MoP2O8 (space group P21212) / r2SCAN + SOC / valence spin splitting 8 meV / conduction spin splitting 16 meV / conduction spin splitting coefficient α 0.15 eV Å
C15H18ClNO4S (space group P21) / r2SCAN + SOC / valence spin splitting 1 meV / conduction spin splitting 0.00 meV
γ-calcium sulfate (space group P6222) / r2SCAN + SOC / valence spin splitting 0.00 meV / conduction spin splitting 0.00 meV
ZnAlON (space group Pca21) / r2SCAN + SOC / valence spin splitting 3 meV / conduction spin splitting 0.00 meV
Zn3AsAt3 (space group Pm) / r2SCAN + SOC / valence spin splitting 7 meV / valence spin splitting coefficient α 0.47 eV Å / conduction spin splitting 22 meV / conduction spin splitting coefficient α 0.95 eV Å
K2H2P2O6·2H2O (space group P21/c) / r2SCAN + SOC / valence spin splitting 0.00 meV / valence spin splitting coefficient α 0.00 eV Å / conduction spin splitting 0.00 meV / conduction spin splitting coefficient α 0.00 eV Å
barium copper gallium fluoride (BaCuGaF6) (space group C2) / r2SCAN + SOC / valence spin splitting 0.00 meV / conduction spin splitting 0.00 meV
zirconium tantalum nitride (ZrTaN3) (space group Pnma) / r2SCAN + SOC / valence spin splitting 0.00 meV / valence spin splitting coefficient α 0.00 eV Å / conduction spin splitting 0.00 meV / conduction spin splitting coefficient α 0.00 eV Å
C16H12O2 (space group P21) / r2SCAN + SOC / valence spin splitting 0.00 meV / conduction spin splitting 0.00 meV
Na6WP4 (space group P63mc) / r2SCAN + SOC / valence spin splitting 0.00 meV / conduction spin splitting 0.00 meV
sodium barium lanthanum chloride (NaBaLaCl6) (space group P-31c) / r2SCAN + SOC / valence spin splitting 0.00 meV / valence spin splitting coefficient α 0.00 eV Å / conduction spin splitting 0.00 meV / conduction spin splitting coefficient α 0.00 eV Å
rubidium potassium lanthanum chloride (Rb2KLaCl6) (space group P21/c) / r2SCAN + SOC / valence spin splitting 0.00 meV / valence spin splitting coefficient α 0.00 eV Å / conduction spin splitting 0.00 meV / conduction spin splitting coefficient α 0.00 eV Å